With PBEsol, we obtain for ordered SrAuAs0.75P0.25 [Imm2, #44] (-0.5% equibiaxial strain in (001)) a lowest optical phonon frequency at Γ (imaginary shown as negative) of 18.90 cm-1.

Calculations on Ca2N2Cl [C2/c, #15] with r2SCAN yield a lowest optical phonon frequency at Γ (imaginary shown as negative) of 117.4 cm-1.

With r2SCAN, we obtain for ScAl5N6 [P-4m2, #115] (+1.6% equibiaxial strain in (110)) a lowest optical phonon frequency at Γ (imaginary shown as negative) of 121.3 cm-1, a mean κ_lat (T = 300 K) of 102.5 W m-1 K-1, a phonon thermal conductivity κph in the plane normal to c at 300 K of 130.4 W m-1 K-1, a c-axis lattice thermal conductivity at 300 K of 46.82 W m-1 K-1 and an orientation-averaged phonon thermal conductivity at 300 K for isotopically pure material of 102.6 W m-1 K-1.

With PBEsol, we obtain for In4Co [I4/m, #87] (using the Mg4Co cell parameters) a lowest optical phonon frequency at Γ (imaginary shown as negative) of 62.61 cm-1.

With r2SCAN, we obtain for AlB2-type ZrB2 [P6/mmm, #191] (+4.5% shear deformation between [11-20] and [1-100]) a lowest optical phonon frequency at Γ (imaginary shown as negative) of 435.1 cm-1.

Calculations on TiCu5 [Cmmm, #65] (using the TiPt5 cell parameters) with PBEsol yield a lowest optical phonon frequency at Γ (imaginary shown as negative) of 80.76 cm-1.

Calculations on Ga2Al2As3Sb [Amm2] with PBEsol yield a lowest optical phonon frequency at Γ (imaginary shown as negative) of 45.21 cm-1, a mean κ_lat (T = 300 K) of 23.96 W m-1 K-1 and an orientation-averaged phonon thermal conductivity at 300 K for isotopically pure material of 24.34 W m-1 K-1.

With HSE06, we obtain for Sr2Cu2CdO2Se2 [I4/mmm, #139] a lowest optical phonon frequency at Γ (imaginary shown as negative) of 37.22 cm-1.

Calculations on TiSe2Br2 [C2/m, #12] with PET-OMAD-S+D3(BJ) (machine-learned potential) yield a lowest optical phonon frequency at Γ (imaginary shown as negative) of 59.00 cm-1.

Calculations on CaLiBi [I4/mmm, #139] with r2SCAN yield a lowest optical phonon frequency at Γ (imaginary shown as negative) of 49.15 cm-1.

With PBEsol, we obtain for In3Ga2Al2P7 [I-4m2, #119] (using the In3Ga2Al2As7 cell parameters) a lowest optical phonon frequency at Γ (imaginary shown as negative) of 48.04 cm-1.

With HISS, we obtain for ZnAl2Se4 [I-42m, #121] (+2% (110) biaxial strain, out-of-plane dimension fixed) a lowest optical phonon frequency at Γ (imaginary shown as negative) of 94.75 cm-1.

Calculations on SnGe3Si6 [Imm2] (-1.5% biaxial strain in the (100) plane) with r2SCAN (remark: doubtful: differences from other cells or methods may come from unequal k-meshes, smearings or other settings) yield a lowest optical phonon frequency at Γ (imaginary shown as negative) of 57.30 cm-1.

With PET-MAD-S 1.6 (machine-learned potential), we obtain for Ag2ZnSiO4 [Pc, #7] (ε_[001] = -1%, uniaxial) a lowest optical phonon frequency at Γ (imaginary shown as negative) of 45.04 cm-1.

Calculations on AgHg2InS4 [I-42m] (+3% uniaxial strain along [001]) with r2SCAN yield a lowest optical phonon frequency at Γ (imaginary shown as negative) of 25.59 cm-1.

With HSE06, we obtain for orthorhombic LaGaO3 (+4.5% shear deformation between [001] and [010]) a lowest optical phonon frequency at Γ (imaginary shown as negative) of 74.06 cm-1.